Simulation summary

cubic antiperovskite Ca3GeO (Pm-3m), interstitial O, in the growth that favours it most | r2SCAN with HSE06 band edges (remark: further charges may be stable) | formation energy with Fermi level in mid gap: 2.18 eV
Pm-3m PrMg(110) on Pnma PtSi(100), fit 3 | r2SCAN+rVV10 | work of separation: 3.19 J/m² | shortest distance across: 2.59 Å | contact potential: -1.61 eV
Ag2Fe(BO3)2 (P-1) | r2SCAN+U | electrons per atom (filled shells, O 2p): 5.0 | band centre from the Fermi level (filled shells, O 2p): -3.75 eV
AuInSb (P4/nmm, tetragonal) | DFT (PBEsol) | lowest optical phonon at the zone centre (negative if imaginary): 49.91 cm⁻¹ | resistivity from phonons at 300 K (in the basal plane): 13.61 μΩ cm | resistivity from phonons at 300 K (along c): 16.14 μΩ cm | electron-phonon coupling constant λ: 0.476 | electrons' mean free path at 300 K: 9.918 nm
Pb2FeNbO6 (I4/mmm, tetragonal), Sn-for-Pb substitution (Sn_Pb), 1 in 6 | PBEsol+DMFT (remark: not the ground state) | largest lasting moment of a d shell in the paramagnet: 4.663 μB | largest instantaneous moment of a d shell: 4.695 μB
TiNb2As (I-4) | r2SCAN meta-GGA | elastic constant (C16): 2.8 GPa
TlMg2In2Cl7 (C2/m, monoclinic) | r2SCAN with spin–orbit coupling | valence spin splitting: 0.00 meV | valence spin splitting coefficient α: 0.00 eV Å | conduction spin splitting: 0.00 meV | conduction spin splitting coefficient α: 0.00 eV Å
VSn (P6/mmm, hexagonal) | r2SCAN meta-GGA | states at Fermi level with spin-orbit coupling: 0.41 per eV per atom